| Crystal | Symmetry | Theory | Specific heat at 300 K [J/(g K)] |
|---|---|---|---|
| ordered Ge0.125Si0.875 | P-43m | r2SCAN meta-GGA | 0.602 |
| tungsten sulfoselenide (WSeS) | P-6m2 | r2SCAN+rVV10 | 0.226 |
| GdCu2O4 | C2/c | r2SCAN meta-GGA | 0.397 |
| NASICON-type silver titanium phosphate | - | r2SCAN meta-GGA | 0.611 |
| Mo3S4 | R-3 | r2SCAN meta-GGA | 0.390 |
| 3R-indium monoselenide | - | r2SCAN+rVV10 | 0.248 |